DFT results

orthorhombic chromium tungsten molybdenum nitride (Cr2WMoN4) (Pmm2); r²SCAN (remark: another spin order may be lower); net magnetic moment: 3.66 μB per formula unit
tetragonal Sc4MgRu5 intermetallic (P4/mmm); r²SCAN; total spin moment: 0.00 μB per formula unit
AlB2-type yttrium diboride; r²SCAN; total magnetic moment: 0.00 μB per formula unit
hexagonal TmPtIn intermetallic (P-62m); GGA-PBE (remark: 4f moments left out); magnetic moment: 0.00 μB per formula unit
Sr2FeVO6 (P4/mmm); GGA-PBEsol (remark: other calculations of this phase find no net moment); magnetic moment: 3.00 μB per formula unit
monoclinic ZrSeI2 (C2/m); GGA-PBE; total magnetic moment: 0.00 μB/formula unit
Ge3SbI5 (P3m1); r2SCAN+rVV10; magnetic moment per formula unit: 0.00 μB
ZrZn2In (P4/mmm); r²SCAN; magnetic moment per formula unit: 0.00 μB